First-principles data

PtCoGe$_2$ [Pmc2$_1$, #26] was studied in SevenNet-l3i5 (machine-learned potential), where its unit cell volume equals 119.6 Å³, its number of formula units Z equals 2 and its volume per atom equals 14.95 Å³.
Within r2SCAN, La$_3$PbO [Pm-3m, #221] is found to have a unit-cell volume of 131.2 Å³ and a number of atoms in the cell of 5.